Calculated properties

1. IrPdNi5 (Imm2, orthorhombic): PBEsol+DMFT electronic heat capacity coefficient γ 69.958 mJ/(mol K²)
2. MnPd5Sn3 (P6_3/mcm, hexagonal): r2SCAN meta-GGA energy above hull 46 meV/atom, cohesive energy 4.20 eV/atom, states at Fermi level 0.28 per eV per atom, unenhanced Sommerfeld coefficient 5.94 mJ/(mol K²), density 10.26 g/cm³, formation energy with spin-orbit coupling -0.471 eV/atom